Simulation summary

At the rev-vdW-DF2 level, PbSe$_{2}$Sn (P$\bar{1}$) shows a cell volume per atom of 27.8 A^3/atom.
At the r2SCAN+rVV10 level, C$_{8}$H$_{24}$As$_{6}$BiN$_{2}$RbS$_{12}$ (R$\bar{3}$) shows an average phonon frequency of the S atoms of 217 cm⁻¹.
According to MACE-MPA-0 (machine-learned potential), Pb6ZnSTe6 (R3m) has a formation energy of -0.39 eV/atom.
At the r²SCAN level, InSc$_{2}$Zr (I$\bar{4}$m2) shows a cell volume per atom of 22.9 A^3/atom.
According to r²SCAN, F$_{6}$GeZr (Fm$\bar{3}$m) has a formation energy of -3.23 eV/atom.
According to r²SCAN, AlFeNbRu (F$\bar{4}$3m) has an average Bader volume per Nb atom of 12.6 Å^3, an average Bader volume per Fe atom of 14.7 Å^3, an average Bader volume per Ru atom of 21.4 Å^3 and an average Bader volume per Al atom of 6.3 Å^3.
According to r²SCAN, Ba$_{5}$ClO$_{15}$Re$_{3}$ (P6$_{3}$cm) has a vibrational Helmholtz free energy at 50 K of 60 meV per atom, a vibrational Helmholtz free energy at 100 K of 56 meV per atom, a vibrational Helmholtz free energy at 200 K of 41 meV per atom, a vibrational Helmholtz free energy at 298 K of 18 meV per atom, a vibrational Helmholtz free energy at 600 K of -91 meV per atom and a vibrational Helmholtz free energy at 1000 K of -291 meV per atom.
According to r²SCAN, Sc2MgPd4Ga (R-3m) has a principal component of the electric field gradient at the scandium site of 0.12 ×10²¹ V/m², a Sc quadrupolar asymmetry parameter η$_{Q}$ of 0.00, a magnitude of the Sc quadrupole coupling constant of 0.634 MHz, a highest zero-field quadrupole resonance frequency of the Sc nuclei of 0.136 MHz, a principal component of the electric field gradient at the magnesium site of 0.06 ×10²¹ V/m² and a Mg quadrupolar asymmetry parameter η$_{Q}$ of 0.00.
According to r²SCAN, Na$_{3}$CmF$_{8}$ (I4/mmm) has a total magnetic moment of 5 μB per formula unit, a volume magnetization μ$_{0M}$ of 0.37 T and a spin polarization P at the Fermi energy of 100 %.
At the GGA-PBEsol level, GaLaSi (P$\bar{6}$m2) (remark: doubtful: two programs disagree under PBEsol) shows an average Fermi velocity of 4.444 10⁵ m/s, an intraband plasma frequency ω$_{p}$ (isotropic average) of 2.738 eV and an in-plane Drude plasma frequency of 2.929 eV.
At the r²SCAN level, C$_{4}$Nb$_{4}$Ta (I4/m) shows a Ta 5d projected DOS at the Fermi level (states/eV per Ta atom) of 0.60, a Nb 4d projected DOS at the Fermi level (states/eV per Nb atom) of 0.46 and a C 2p projected DOS at the Fermi level (states/eV per C atom) of 0.13.
At the HSE level, the Zr–Al complex (Zr$_{\mathrm{Sc}}$–Al$_{\mathrm{Sc}}$) in cubic O$_{3}$Sc$_{2}$ shows a μ$_{spin}$(q = +1) of 0 μ_B, a μ$_{spin}$(q = 0) of 1 μ_B and a μ$_{spin}$(q = -1) of 0 μ_B.
According to r2SCAN+rVV10 with HSE06 band edges, I41/amd ZrSiO4(110) on R-3m RbHoS2(10-14) (remark: 4f levels left out) has a VBO (ZrSiO$_{4}$ − RbHoS$_{2}$) of -3.13 eV and a CBO (ZrSiO$_{4}$ − RbHoS$_{2}$) of 0.20 eV.
According to r²SCAN, AlSeZr$_{2}$ (Cmcm) has a per-atom electron population of the occupied Zr(4d) states of 3.1, a centroid of the occupied Zr 4d PDOS (E$_{F}$ = 0) of -2.13 eV, a per-atom electron population of the occupied Al(3p) states of 2.3, a centroid of the occupied Al 3p PDOS (E$_{F}$ = 0) of -2.46 eV, a per-atom electron population of the occupied Se(4p) states of 4.5 and a centroid of the occupied Se 4p PDOS (E$_{F}$ = 0) of -4.92 eV.
At the r²SCAN level, Ca3FeRhO6 (R-3c) shows a bulk modulus of 136 GPa.
According to r2SCAN+rVV10 with HSE06 band edges, Cl at the S position (Cl$_{\mathrm{S}}$) in S$_{3}$SbTl$_{3}$ (R3m) (at the allowed chemical potentials that minimize its formation energy) has a formation energy in the +1 charge state with the Fermi level at the valence band maximum of -0.35 eV, a formation energy in the 0 charge state with the Fermi level at the valence band maximum of 1.20 eV and a formation energy in the -1 charge state with the Fermi level at the valence band maximum of 2.80 eV.